epsilon-Fe$_{3}$N was studied in MACE-MPA-0 (machine-learned potential), where its lowest optical-branch frequency at the BZ center (negative for an imaginary mode) equals 112.2 cm-1.
CsRb$_{2}$At$_{3}$ [P$\bar{3}$m1, #164] was studied in DSH, where its computed band-gap energy equals 5.5 eV.
V$_\text{Te}$ in ordered Mg$_{0.5}$Zn$_{0.5}$Te [I$\bar{4}$2d, #122] was studied in HSE06 (remark: further charges may be stable), where its transition level ε(0/+2) measured from the VBM equals 1.42 eV, its transition level ε(0/+2) measured down from the CBM equals 1.37 eV, its transition level ε(-2/0) measured from the VBM equals 2.16 eV and its transition level ε(-2/0) measured down from the CBM equals 0.63 eV.
Sr$_{3}$CoPtO$_{6}$ [C2/c, #15] was studied in r²SCAN+U, where its effective mass of electrons equals 4.10 mₑ.
CrMnPd6 [P4/mmm] was studied in GAM, where its average DOS within approximately ±0.2 eV of the Fermi level equals 1.312 states/eV per atom, its spin polarization near E$_{F}$ equals 33.14 % and its maximum local spin moment equals 4.113 Bohr magnetons.
Within PBEsol, ordered Ga$_{0.5}$Al$_{1.5}$BSb$_{3}$ [P3m1, #156] is found to have a lowest optical-branch frequency at the BZ center (negative for an imaginary mode) of 31.35 cm-1.
The N$_\text{O}$–F$_\text{O}$ complex in InGaZnO$_{4}$ [P2/m, #10] (ordered alloy structure) was studied in HSE06 (remark: F_O–N_O(+4) may not be converged; N_O(+5) may not be converged), where its association energy (E$_{F}$ at the VBM, > 0 is attractive) equals -3.16 eV.
Pd$_{7}$Au$_{2}$O$_{10}$ [P$\bar{1}$, #2] was studied in r²SCAN, where its mean atomic volume equals 13 Å³/atom.
Re2SCl12 [P21/m] was studied in r²SCAN+rVV10, where its ΔE to next VB (same spin) equals 0.00 eV.
The (100) face of Co$_{2}$Al [Cmmm, #65] (slab thickness = 8.0 Å) was studied in PBEsol, where its WF equals 5.0 eV.
AgMgPO4 [I-4] was studied in r²SCAN (remark: without LO-TO splitting), where its highest-frequency Γ mode without LO–TO splitting equals 1038 cm-1.
SrNb4O6 [P4/mmm] was studied in r²SCAN, where its bulk modulus equals 207 GPa.